Calculated properties

Crystal; Space group; Theory; Remark; Result
Fe3Co2Pt; P-3m1; GGA-PBE; -; "unit cell volume 74.92 Å³; number of formula units Z 1"
In6GaSb7; R3; HISS; -; "unit cell volume (hexagonal axes) 1404 Å³; number of formula units Z 3"
K4Cu2AsSb; Amm2; r²SCAN; -; "unit cell volume 481.9 Å³; number of formula units Z 2; volume per atom 30.12 Å³"
ZrTiZnN; P2/m; r²SCAN+rVV10; -; "conventional cell volume 116.2 Å³; number of atoms in the cell 8; volume per atom 14.52 Å³"
Si4C3Ge; P3m1; GFN1-xTB (tight binding); -; "conventional cell volume 114.5 Å³; number of formula units Z 1"
Nb3AuH2; Ama2; r²SCAN; -; unit cell volume (Z = 4) 306.7 Å³
La5YO9; Cm; GGA-PBEsol; -; "unit cell volume 465.8 Å³; number of formula units Z 2"
LiSiON; P4_2/m; r²SCAN; -; "conventional cell volume 162.9 Å³; number of formula units Z 4"
titania; Pna2_1; PET-OMAD-S (machine-learned potential); -; "cell volume 289.1 Å³; number of atoms in the cell 12; volume per atom 24.09 Å³"
Hf2VMo2; R-3m; r²SCAN; -; "unit cell volume (hexagonal axes) 260.2 Å³; number of formula units Z 3"
Ba2NiP2; I4/mmm; PET-OMat-S (machine-learned potential); -; unit-cell volume (Z = 2) 316.9 Å³
Ga2SSe2; Cm; PET-MAD-S 1.6 (machine-learned potential); -; unit-cell volume (Z = 2) 242.9 Å³
LiBaSb; P-6m2; HSEsol; -; "cell volume V 278.4 Å³; number of atoms in the cell 9"
K2ZnGe3; P6/mmm; r²SCAN; -; "unit cell volume 330.1 Å³; number of atoms in the cell 12"
LiTaOCl4; C2/m; r²SCAN+rVV10; -; conventional cell volume (Z = 2) 290.1 Å³
Ti3MoRh; Cmcm; r²SCAN; -; "unit cell volume 310.0 Å³; number of atoms in the cell 20"
Mg3La3NiPd2; P-62m; r²SCAN; -; "cell volume 211.7 Å³; number of formula units Z 1"
Li3NbO4; I4/mmm; r²SCAN+SOC; -; unit cell volume (16 atoms) 142.5 Å³
AgMgBeAlTe4; I-4; r²SCAN+rVV10; -; cell volume V (Z = 2) 459.8 Å³
Sn2GeSiO8; Pmmm; GGA-PBEsol; -; "volume of the conventional unit cell 125.8 Å³; number of formula units Z 1; volume per atom 10.48 Å³"
columbite iridium dioxide; -; r²SCAN+rVV10; -; "unit cell volume (Z = 4) 124.8 Å³; volume per atom 10.40 Å³"
CuAsSe; P-3m1; HISS+SOC; -; "unit cell volume 128.6 Å³; number of formula units Z 2"
Li2SrTiO4; I-42m; sX-LDA; -; "unit cell volume (16 atoms) 179.1 Å³; volume per atom 11.19 Å³"
InNiO2; C2/m; PET-OMat-S (machine-learned potential); doubtful: it relaxed to a cell whose proportions differ from the given one's by over 8%; "unit-cell volume 106.2 Å³; number of atoms in the cell 8"